Task: estimate the LDA result for orthorhombic RuIr₂NbO₈ (space group Cmm2, No. 35).
Answer: net magnetic moment 0.00 μB per formula unit

Task: estimate the PBEsol result for YZrFe2Co2 (space group Imm2) (remark: another spin order may be lower).
Answer: net magnetic moment 4.87 μB per formula unit

Q: What does r2SCAN give for orthorhombic HfTa₂Ir₂B₂ (space group Cmmm, No. 65)?
A: The net magnetic moment is 0.00 μB per formula unit.

Task: estimate the PBE result for cubic Ce₃In (space group Pm3̄m, No. 221).
Answer: net magnetic moment 3.35 μB per formula unit

Task: estimate the r2SCAN+U result for trigonal CaMnTeO₆ (space group P312, No. 149).
Answer: net magnetic moment 0.00 μB per formula unit

Task: estimate the r2SCAN result for tetragonal CuCo₇ (space group P4/mmm, No. 123) (remark: another spin order may be lower).
Answer: net magnetic moment 12.70 μB per formula unit

Task: estimate the r2SCAN result for trigonal KZr₂NiIr₃PdAl₂SbAs (space group P3m1, No. 156).
Answer: net magnetic moment 0.00 μB per formula unit

Task: estimate the r2SCAN result for tetragonal GdTi₂Ir₂ (space group I4/mmm, No. 139) (remark: another spin order may be lower).
Answer: net magnetic moment 8.04 μB per formula unit

Q: What does r2SCAN+D3 give for Hg8Br3Cl (space group Cm)?
A: The net magnetic moment is 0.00 μB per formula unit.

Q: What does r2SCAN give for orthorhombic BaAg₂VS₄ (space group I222, No. 23)?
A: The net magnetic moment is 1.02 μB per formula unit.

Q: What does r2SCAN give for CsHf2TaS6 (space group P63/mcm)?
A: The net magnetic moment is 0.00 μB per formula unit.

Task: estimate the r2SCAN+U result for orthorhombic manganese pyrovanadate (space group Fdd2, No. 43) (remark: the magnetic order is undecided).
Answer: net magnetic moment 10.00 μB per formula unit

Task: estimate the PBE+U result for monoclinic Ag₆MnNi₂O₆ (space group C2/c, No. 15).
Answer: net magnetic moment 0.00 μB per formula unit

Q: What does optB86b-vdW give for rhombohedral boron oxide (space group R3̄, No. 148)?
A: The net magnetic moment is 0.00 μB per formula unit.

Task: estimate the r2SCAN result for FeCoPt2 (space group P4/mmm).
Answer: net magnetic moment 6.0 μB per formula unit

Task: estimate the r2SCAN result for Pr4Re6O19 (space group I23) (remark: 4f moments left out).
Answer: net magnetic moment 0.01 μB per formula unit

Q: What does MS2 give for trigonal MnPd₂O₆ (space group P3̄1m, No. 162)?
A: The net magnetic moment is 3.00 μB per formula unit.

Q: What does r2SCAN+rVV10 give for trigonal SnGe₈As (space group P3̄m1, No. 164)?
A: The net magnetic moment is 0.00 μB per formula unit.

Task: estimate the r2SCAN+rVV10 result for monoclinic K₅Ti₂S₆ (space group C2/c, No. 15).
Answer: net magnetic moment 1.00 μB per formula unit

Q: What does r2SCAN give for trigonal Si₁₂BC₁₁ (space group P3m1, No. 156)?
A: The net magnetic moment is 0.00 μB per formula unit.

Task: estimate the r2SCAN+rVV10 result for LiCa4Sb3O (space group I4/mcm).
Answer: net magnetic moment 0.00 μB per formula unit

Q: What does r2SCAN give for orthorhombic barium monosilicide (space group P2₁2₁2₁, No. 19)?
A: The net magnetic moment is 0.00 μB per formula unit.

Task: estimate the r2SCANh result for hexagonal Zr₂GaN (space group P6₃/mmc, No. 194).
Answer: net magnetic moment 0.00 μB per formula unit

Q: What does r2SCAN give for tetragonal Nb₂Ni₃ZnSn₃ (space group I4̄m2, No. 119)?
A: The net magnetic moment is 0.00 μB per formula unit.